Crystal & Space group & Theory & Lowest optical-branch frequency at the BZ center (negative for an imaginary mode) [cm⁻¹] \\
\hline
monoclinic Cd$_{6}$SeTe$_{3}$S$_{2}$ & C2 & PET-MAD-S 1.6 (machine-learned potential) & -37.62 \\